Simulation summary

Q: What does r2SCAN meta-GGA give for Ca₂Rh₃IrSb₄ (space group P4̄m2) (remark: metallic, and in good metals electrons carry most of the heat)?
A: The longitudinal sound speed is 4.10 km/s, the transverse sound speed is 1.77 km/s, the mean sound speed is 2.00 km/s, the Debye temperature is 215 K and the minimum lattice thermal conductivity is 0.56 W/(m K).

Q: What does r2SCAN meta-GGA give for ZrTiN (space group C2/m) (remark: metallic, and in good metals electrons carry most of the heat)?
A: The longitudinal sound speed is 6.71 km/s, the transverse sound speed is 3.57 km/s, the mean sound speed is 3.99 km/s, the Debye temperature is 488 K and the minimum lattice thermal conductivity is 1.3 W/(m K).